{"compound": "Zr₄Ni₃Al₁₆", "space_group": "P4/mmm", "method": "r2SCAN meta-GGA", "bare Drude plasma energy [eV]": 3.72, "smallest principal value of unscreened ħω_p [eV]": 3.32, "lowest plasmon excitation energy [eV]": 16.39, "solar absorptivity of the opaque material [%]": 42, "visible transmittance T_vis at a film thickness of 10 nm [%]": 23, "spectral width of the indefinite-permittivity range [eV]": 0.00}
{"compound": "KH₂PO₃S", "space_group": "Cm", "method": "r2SCAN meta-GGA", "elastic constant C44 [GPa]": 11.2, "elastic constant C55 [GPa]": 15.8, "elastic constant C66 [GPa]": 23.9, "elastic constant C15 [GPa]": 1.4, "elastic constant C25 [GPa]": -3.3, "elastic constant C35 [GPa]": 3.2}
{"compound": "Pd7Ag6", "space_group": "R-3m", "system": "(10-11) surface, 8.8 Å film", "method": "HSE12s", "calculated electronic band gap [eV]": 0.00}
{"compound": "stannite Ag2CdGeSe4", "space_group": "I-42m", "system": "Li on Cd's site, in the growth that favours it most", "method": "r2SCAN+rVV10 with HSE06 band edges", "formation energy E_f of the defect with charge 0 for a Fermi level at the top of the valence band [eV]": 0.62, "formation energy E_f of the defect with charge -1 for a Fermi level at the top of the valence band [eV]": 0.68}
{"compound": "Li₂CuP₂O₇ (lithium copper pyrophosphate)", "space_group": "C2/c", "method": "r2SCAN+U", "magnetic moment [μ_B/atom]": 0.00}
{"compound": "Ca₃Zn₂Sn₃", "space_group": "Cmcm", "method": "r2SCAN meta-GGA", "avg. Bader vol. (Ca) [Å3]": 15.7, "avg. Bader vol. (Zn) [Å3]": 22.0, "avg. Bader vol. (Sn) [Å3]": 37.6}
{"compound": "C12H20CoN6O8S2", "space_group": "C2/m", "method": "r2SCAN+rVV10", "average volume per atom [Å³/atom]": 10.3}
{"compound": "Ca₃Tb₂PuN₆", "space_group": "C2/m", "method": "HSE06 hybrid DFT", "remark": "4f levels left out", "calculated electronic band gap [eV]": 1.35}
{"compound": "CsGeI₃(112̄0) covered by Al₂Ge₂O₇(110)", "method": "r2SCAN+rVV10", "work of separation [J/m2]": 0.435, "closest atomic contact across the interface [Å]": 2.60, "interface dipole barrier [eV]": 1.55}
{"compound": "Mn2FeSn", "space_group": "Imm2", "method": "r2SCAN meta-GGA", "electronic DOS at the Fermi energy [per eV per atom]": 0.49}
{"compound": "ZrPt5Zn4", "space_group": "P4/mmm", "system": "(110) surface, 8.2 Å film", "method": "vdW-DF3-opt2", "remark": "doubtful: it includes the strain energy of another functional's geometry", "surface energy σ [J/m2]": 1.79}
{"compound": "PtAgCu", "space_group": "I4mm", "method": "r2SCAN meta-GGA", "electronic density of states near the Fermi level (within about 0.2 eV) [states/eV per atom]": 0.353, "free-carrier plasma energy averaged over all directions [eV]": 7.122, "free-carrier plasma energy in the ab plane [eV]": 7.509, "c-axis Drude plasma frequency [eV]": 6.278, "orientationally averaged ρλ figure of merit [10⁻¹⁶ Ω m²]": 8.730, "in-plane ρ0 × λ (⊥ c) [10⁻¹⁶ Ω m²]": 7.628}